First-principles data

At the PET-OMat-S (machine-learned potential) level, Sn in Fm-3m shows a unit cell volume (4 atoms) of 112.0 Å³.
At the HSE06 level, Sn3Mn2O8 in C2/m, monoclinic shows a conventional cell volume of 336.9 Å³ and a number of atoms in the cell of 26.
According to r²SCAN, Zn3MgHg2S4Se2 in Pm, monoclinic has a conventional cell volume (12 atoms) of 277.6 Å³ and a volume per atom of 23.14 Å³.
According to r²SCAN+rVV10, Sn2SeTe in Cm has a unit cell volume (8 atoms) of 239.7 Å³.
At the r²SCAN+D3(BJ)-ATM level, MgPd2Ca2 in Immm, orthorhombic shows a unit cell volume of 222.7 Å³, a number of atoms in the cell of 10 and a volume per atom of 22.27 Å³.
According to r²SCAN+D3(BJ), GaAlNP in P1, triclinic has a unit cell volume of 180.9 Å³ and a number of atoms in the cell of 12.
According to r²SCAN, Cu2YF8 in I422, tetragonal has a unit cell volume of 288.4 Å³ and a number of formula units Z of 2.
At the r²SCAN0 level, rock-salt PbTe in Fm-3m shows a unit cell volume (8 atoms) of 276.0 Å³.
At the r²SCAN level, InHgSr in P6_3/mmc, hexagonal shows a unit cell volume of 174.5 Å³ and a number of atoms in the cell of 6.
At the MACE-MPA-0 (machine-learned potential) level, calcite CaCO3 in R-3c shows a conventional cell volume (hexagonal axes, Z = 6) of 378.5 Å³ and a volume per atom of 12.62 Å³.
According to HSE06+D3, thiophosphoryl trifluoride in Pmn2_1, orthorhombic has a unit cell volume of 198.5 Å³ and a number of atoms in the cell of 10.
At the r²SCAN+rVV10 level, sodium antimony disulfide in R-3m, rhombohedral shows a unit cell volume (hexagonal axes) of 268.8 Å³, a number of atoms in the cell of 12 and a volume per atom of 22.40 Å³.
According to r²SCAN, rock salt NaCl has a cell volume V (Z = 4) of 174.3 Å³.
At the r²SCAN level, Sc5As2 in C2/c, monoclinic shows a cell volume V of 599.5 Å³ and a number of atoms in the cell of 28.
At the vdW-DF2 level, Al2Y3Mg in P4/mmm, tetragonal shows a cell volume V (6 atoms) of 152.5 Å³ and a volume per atom of 25.41 Å³.
At the LDA level, Rb2LiTlI4 in P2/m shows a conventional cell volume of 305.8 Å³ and a number of formula units Z of 1.
According to PBE, Zr5LiSb3 in P6_3/mcm, hexagonal has a volume of the conventional unit cell (Z = 2) of 379.6 Å³.
At the r²SCAN level, ZrTa4Co in P4/mmm shows a cell volume (6 atoms) of 104.5 Å³.
According to MACE-MPA-0 (machine-learned potential), HgMg3SSe3 in Pm, monoclinic has a cell volume (8 atoms) of 217.1 Å³.
According to r²SCAN, Dy2PmK3O6 in C2/m, monoclinic has a unit cell volume (Z = 2) of 394.8 Å³ and a volume per atom of 16.45 Å³.
At the r²SCAN level, Ga2Nb in Cmcm, orthorhombic shows a unit cell volume (12 atoms) of 194.5 Å³ and a volume per atom of 16.21 Å³.
At the r²SCAN level, CaCrP in Pnma shows a unit-cell volume of 228.8 Å³ and a number of atoms in the cell of 12.
At the MACE-MPA-0+D3(BJ) (machine-learned potential) level, TeSbCl in P3m1, trigonal shows a volume of the conventional unit cell (Z = 1) of 96.00 Å³ and a volume per atom of 32.00 Å³.
At the PET-OMat-S (machine-learned potential) level, TiHfGe4 in C2/m, monoclinic shows a volume of the conventional unit cell of 207.3 Å³ and a number of atoms in the cell of 12.